First-principles data

Pd2Al (C2/m, No. 12) was studied in r2SCAN, where its ΔEf equals -0.72 eV per atom.